formula & symmetry & case & theory & remark & result \\
\hline
Sn2O3 & C2/m & - & r2SCAN+SOC & - & Seebeck coefficient α (undoped, direction of maximum σ, T = 900 K) -143 μV K⁻¹; thermoelectric power of the undoped crystal along its second-best conducting axis at 900 K -546 μV K⁻¹; thermopower S at 900 K (undoped, direction of third-highest electrical conductivity) -773 μV K⁻¹ \\
TaGaCa2O6 & P21/c & valence-band holes & r2SCAN+SOC & The holes are so heavy that they may hop rather than move in bands, which the calculation assumes & peak τ-scaled power factor σS²/τ at 300 K 14 ×10¹⁰ W/(m K² s); peak τ-scaled power factor σS²/τ at 600 K 19 ×10¹⁰ W/(m K² s); peak τ-scaled power factor σS²/τ at 900 K 22 ×10¹⁰ W/(m K² s) \\